Simulation summary

| crystal | symmetry | case | theory | remark | mean atomic volume [Å³/atom] |
|---|---|---|---|---|---|
| SrAgCuSiSe4 | I-4 | - | r2SCAN+rVV10 | - | 23 |
| CsNb3SnSb2 | C2/m | - | r2SCAN+rVV10 | - | 27 |
| C28H20Cl8N4O10 | P-1 | - | r2SCAN+rVV10 | - | 12 |
| Sr3LaSe4 | Cmmm | - | r2SCAN+rVV10 | - | 30 |
| CsLiMnTe2 | I-4m2 | +0.8% biaxial strain in the (001) plane | r²SCAN | not the ground state | 33 |
| Si3C2Ge | Cm | -1.5% biaxial strain in the (001) plane | GGA-PBEsol | - | 13 |
| Pt6ZnSb | P4/mmm | - | r²SCAN | - | 16 |
| AlGa2Ge | P4/mmm | - | OFR2 | - | 17 |